DFT results

Task: estimate the HSE06 result for TaCo2Ga (space group Fm-3m).
Answer: M_tot per f.u. 2.00 μ_B

Q: What does HSE06 give for CuFe2IO6 (space group R3, No. 146) (remark: not the ground state)?
A: The total magnetic moment per formula unit is 10.0 μB.

Q: What does r2SCAN+rVV10 give for Y3ThIrI5 (space group Cm, No. 8)?
A: The magnetic moment per formula unit is 0.96 μB.

Q: What does r²SCAN give for LaRhP (space group P63/mmc, No. 194)?
A: The total spin moment per formula unit is 0.00 μB.

Task: estimate the LAK result for Pb2MnCdO4 (space group P4/mmm, No. 123).
Answer: total magnetic moment 0.00 μB/formula unit

Task: estimate the r2SCAN+U result for MnFeF5 (space group P321, No. 150).
Answer: M_tot per f.u. 0.00 μ_B

Q: What does r²SCAN give for TiTaB4 (space group P6/mmm, No. 191)?
A: The total spin moment is 0.00 μB/formula unit.

Task: estimate the r2SCAN+rVV10 result for SrIn2P2 (space group P63/mmc).
Answer: magnetic moment 0.00 μB/formula unit

Q: What does HSEsol give for magnesium scandium sulfide thiospinel?
A: The net magnetic moment is 0.00 μB/formula unit.

Task: estimate the r2SCAN+U result for Ag2PbNpCl8 (space group P-1, No. 2).
Answer: M_tot per f.u. 3.0 μ_B

Q: What does HSE06+D3 give for Cd4(NO3)F7 (space group Cm, No. 8)?
A: The magnetic moment per formula unit is 0.00 μB.

Task: estimate the r2SCAN+rVV10 result for LiBa2AsTe (space group P63/mmc).
Answer: total spin moment 0.00 μB/formula unit